Computed values

* orthorhombic Mg2CdSeS2 (space group No. 36), N atom occupying a S lattice site: r²SCAN+rVV10 with HSE06 band edges number of unpaired electrons (q = +2) 1, number of unpaired electrons (q = +1) 0.00, number of unpaired electrons (q = 0) 1, number of unpaired electrons (q = -1) 0.00
* hexagonal La3CoWO6S3 (space group No. 176), vacancy on the O sublattice: r²SCAN with HSE06 band edges (remark: further charges may be stable) number of unpaired electrons (q = +2) 0.00, number of unpaired electrons (q = +1) 1
* rhombohedral MgAl2TiO6 (space group No. 146), vacancy on the Al sublattice, Wyck. 3a, frac. coords. 0 0 0.71: r²SCAN with HSE06 band edges (remark: further charges may be stable) number of unpaired electrons (q = 0) 1, number of unpaired electrons (q = -1) 0.00, number of unpaired electrons (q = -2) 1, number of unpaired electrons (q = -3) 0.00
* tetragonal Ga2GeSe (space group No. 122), Se-on-Ga antisite: r²SCAN with HSE06 band edges number of unpaired electrons (q = +1) 0.00, number of unpaired electrons (q = 0) 1, number of unpaired electrons (q = -1) 0.00
* cubic NaBa4Sb3O12 (space group No. 229), Si atom occupying a Sb lattice site: r²SCAN with HSE06 band edges (remark: further charges may be stable) number of unpaired electrons (q = +1) 0.00, number of unpaired electrons (q = 0) 1, number of unpaired electrons (q = -1) 0.00
* CaCo2O4 (space group Pnma), N on O's site, site 4c at 0.08 0.25 0.57: r²SCAN with HSE06 band edges number of unpaired electrons (q = 0) 1, number of unpaired electrons (q = -1) 0.00
* cubic ordered Mg0.75Zn0.25Te (space group No. 215), vacancy on the Zn sublattice: r²SCAN+rVV10 with HSE06 band edges number of unpaired electrons (q = -1) 1, number of unpaired electrons (q = -2) 0.00
* monoclinic C4H2Cl2N4O2 (space group No. 15), S atom occupying an O lattice site, at (0.02, 0.16, 0.08), Wyckoff 8f: r²SCAN+rVV10 with HSE06 band edges (remark: further charges may be stable) number of unpaired electrons (q = +1) 1, number of unpaired electrons (q = 0) 0.00
* orthorhombic silicon diarsenide, Sn atom occupying an As lattice site, 4h site at (0.1, 0.61, 0.5): r²SCAN+rVV10 with HSE06 band edges number of unpaired electrons (q = 0) 1, number of unpaired electrons (q = -1) 0.00
* orthorhombic ZnSeO3 (zinc selenite) (space group No. 62), Co atom occupying a Zn lattice site: r²SCAN with HSE06 band edges number of unpaired electrons (q = +2) 1, number of unpaired electrons (q = 0) 3, number of unpaired electrons (q = -1) 2
* cubic NbRhGe (space group No. 216), vacancy on the Nb sublattice: r²SCAN with HSE06 band edges number of unpaired electrons (q = +1) 0.00, number of unpaired electrons (q = 0) 1
* cadmium tin diphosphide chalcopyrite, Cd-on-Sn antisite: r²SCAN+rVV10 with HSE06 band edges number of unpaired electrons (q = 0) 0.00, number of unpaired electrons (q = -1) 1, number of unpaired electrons (q = -2) 0.00
* cubic ordered Ga0.75Al0.25Sb (space group No. 215), Sb-on-Al antisite: r²SCAN+rVV10 with HSE06 band edges number of unpaired electrons (q = +2) 0.00, number of unpaired electrons (q = +1) 1, number of unpaired electrons (q = 0) 0.00
* chalcopyrite BeSnP2, vacancy on the Be sublattice: r²SCAN with HSE06 band edges (remark: further charges may be stable) number of unpaired electrons (q = +2) 0.00, number of unpaired electrons (q = +1) 1, number of unpaired electrons (q = 0) 0.00, number of unpaired electrons (q = -2) 0.00
* orthorhombic Sr2Si (space group Pnma), N on Si's site: r²SCAN with HSE06 band edges number of unpaired electrons (q = +1) 0.00, number of unpaired electrons (q = 0) 1
* tetragonal ordered Cd0.5Zn0.5Te (space group No. 115), vacancy on the Zn sublattice: r²SCAN+rVV10 with HSE06 band edges number of unpaired electrons (q = 0) 0.00, number of unpaired electrons (q = -1) 1, number of unpaired electrons (q = -2) 0.00
* anatase titanium(IV) oxide, interstitial Pt: r²SCAN with HSE06 band edges (remark: further charges may be stable) number of unpaired electrons (q = +5) 1, number of unpaired electrons (q = +4) 0.00, number of unpaired electrons (q = +2) 0.00
* orthorhombic InSbS3 (space group No. 62), S-on-In antisite: r²SCAN+rVV10 with HSE06 band edges number of unpaired electrons (q = +1) 0.00, number of unpaired electrons (q = 0) 1, number of unpaired electrons (q = -1) 0.00
* orthorhombic BaGeO3 (barium metagermanate) (space group No. 19), Sb atom occupying a Ge lattice site: r²SCAN with HSE06 band edges number of unpaired electrons (q = +1) 0.00, number of unpaired electrons (q = 0) 1, number of unpaired electrons (q = -1) 0.00
* trigonal Ca2MgO3 (space group No. 164), vacancy on the Mg sublattice: r²SCAN with HSE06 band edges number of unpaired electrons (q = -1) 1, number of unpaired electrons (q = -2) 0.00